Computed values

Calculations on Ba$_{4}$MgZn (space group P4/mmm, #123) with r²SCAN yield an average volume per atom of 47.1 Å^3/atom.
Calculations on Er3CrS6 (space group Pnnm) (at 600 K) with r²SCAN yield a phonon frequency at which cumulative κ$_{lat}$ reaches 50% of the total of 52 cm⁻¹ and a phonon frequency at which cumulative κ$_{lat}$ reaches 90% of the total of 159 cm⁻¹.
With r²SCAN, we obtain for amorphous Co$_{45}$Fe$_{29}$P$_{17}$B$_{9}$ (remark: a learned potential made the glass) a harmonic specific heat at 500 K of 0.485 J/g·K and a harmonic specific heat at 600 K of 0.492 J/g·K.
With r²SCAN, we obtain for cubic Laves phase YNi$_{2}$ a lightness (L*) of 83, an a* value of -1, a yellowness (b*) of 8 and a C* of 8.
Calculations on MnFe$_{2}$PtPd$_{2}$ (space group P4mm, #99) with MACE-MPA-0 (machine-learned potential) yield a formation energy per atom of -0.14 eV per atom.
Calculations on IrCr$_{2}$SbO$_{8}$ (space group Cmmm, #65) with LDA yield a near-Fermi-level density of states (DOS, window half-width ≈ 0.4 eV) of 0.291 states/eV per atom, a degree of spin polarisation around E$_{F}$ of 66.40 % and a highest spin magnetic moment among all atomic sites of 2.247 Bohr magnetons.
With MACE-MPA-0 (machine-learned potential), we obtain for Hg$_{2}$Zn$_{2}$SeTe$_{3}$ (space group P$\bar{4}$m2, #115) an average volume per atom of 31.6 Å^3/atom.
With revPBE+D3, we obtain for rock-salt tantalum mononitride a lattice parameter a of 4.371 angstrom. In the lab, TaN (Fm-3m) shows a = 4.336 Å (δ, fcc).
With r²SCAN+rVV10, we obtain for the (100) facet of AgHgSbSe$_{2}$ (space group P2$_{1}$/m, #11) (remark: perhaps lowered by a distortion) a surface energy γ of 0.30 J/m^2.
Calculations on YMg9Ag3 (space group C2/m) with r²SCAN yield an optical dielectric constant (real part, 633 nm) of -10 and an imaginary permittivity ε″ at 633 nm of 17.
Calculations on a missing phosphorus atom ($\mathrm{v_{P}}$) in TlSbP$_{2}$Se$_{6}$ (space group P2$_{1}$, #4) (site 2a at 0.3 0.51 0.19, in the growth that favours it most) with r²SCAN+rVV10 with HSE06 band edges yield a defect formation energy ΔH$_{D}$,q (q = +1, E$_{F}$ = E$_{V}$) of 0.15 eV, a defect formation energy ΔH$_{D}$,q (q = -1, E$_{F}$ = E$_{V}$) of 1.96 eV and a defect formation energy ΔH$_{D}$,q (q = -3, E$_{F}$ = E$_{V}$) of 4.77 eV.
With r²SCAN+rVV10, we obtain for Li$_{3}$PuBr$_{8}$ (space group C2/m, #12) a d$_{NN}$(Li–Br) of 2.63 angstrom and a d$_{NN}$(Pu–Br) of 2.75 angstrom.